Simulation summary

At the r2SCAN+rVV10 level, Ag2TcI6 [P-31m] shows a net magnetic moment μ of 0.00 μB/atom. At the r2SCAN meta-GGA level, AcPbTe [I4/mmm, tetragonal] shows a theoretical density of 8.61 g/cm³, a signed distance to the hull of all other phases (positive above) of 69 meV atom⁻¹, a cohesive energy of 4.10 eV/atom and a density of states at the Fermi level of 0.53 per eV per atom.